Simulation summary

At the r2SCAN level, Ni4AlGe (Pmc21) shows a second-order elastic constant C$_{44}$ of 41.1 GPa, a second-order elastic constant C$_{55}$ of 92.0 GPa and a second-order elastic constant C$_{66}$ of 92.8 GPa.